## B1 Cl1 Mg2 N2 (C2/c)
r2SCAN results
unit cell volume: 357.8 Å³
number of atoms in the cell: 24

## C3 Hf1 Ta2 W1 (R3m)
PET-OMat-S (machine-learned potential) results
unit cell volume (hexagonal axes): 262.9 Å³
number of formula units Z: 3

## In3 S2 Se1 Te1 (P-1)
PBEsol results
unit cell volume (14 atoms): 343.2 Å³

## S8 Sb4 Si1 (F-43m)
r2SCAN results
unit cell volume: 1349 Å³
number of atoms in the cell: 52
volume per atom: 25.95 Å³

## Ca4CdSn2 (R-3m)
PBEsol results
unit cell volume (hexagonal axes, 21 atoms): 631.9 Å³
volume per atom: 30.09 Å³

## Mg4ZrN4 (P-1)
r2SCAN results
unit cell volume: 230.2 Å³
number of atoms in the cell: 18

## Zr4Ti4ZnAg3 (I4mm)
r2SCAN+SOC results
unit cell volume: 453.8 Å³
number of formula units Z: 2

## C4 Nb3 Ta1 (Pm-3m)
PET-MAD-S 1.6 (machine-learned potential) results
unit cell volume: 90.29 Å³
number of formula units Z: 1

## Nb4 Ta5 Zr1 (P4/mmm)
r2SCAN results
unit cell volume: 185.4 Å³
number of formula units Z: 1

## InAl3PAs3 (Pmm2)
MACE-MPA-0+D3(BJ) (machine-learned potential) results
unit cell volume: 186.6 Å³
number of formula units Z: 1

## Al6 As4 P1 Sb1 (C222)
PET-MAD-S 1.6+D3(BJ) (machine-learned potential) results
unit cell volume: 555.8 Å³
number of formula units Z: 2
volume per atom: 23.16 Å³

## SrCa2Zn (P4mm)
LDA results
unit cell volume: 128.9 Å³
number of formula units Z: 1

## Ba2 La2 O5 (C2/m)
PBEsol results
unit cell volume: 344.0 Å³
number of atoms in the cell: 18
volume per atom: 19.11 Å³

## Ba4Se3S5 (P1)
MACE-MPA-0 (machine-learned potential) results
unit cell volume (12 atoms): 385.7 Å³

## Ag3 C1 (P6_322)
rSCAN results
unit cell volume (Z = 2): 123.9 Å³

## Mg1 Se2 Sn1 (P4mm)
LDA results
unit cell volume: 101.4 Å³
number of formula units Z: 1